Compound & Space group & Method & Spin polarisation of the electronic states near the Fermi level [%] & G$_{VRH}$ [GPa] & E$_{Hill}$ [GPa] & Stiffness matrix element C11 [GPa] & Stiffness matrix element C12 [GPa] & Stiffness matrix element C13 [GPa] \\
\hline
Hf-Ta-Fe compound HfTaFe$_{4}$ & P$\bar{3}$m1, #164 & r²SCAN & 17.86 & 96.74 & 243.8 & 314.7 & 106.4 & 89.13 \\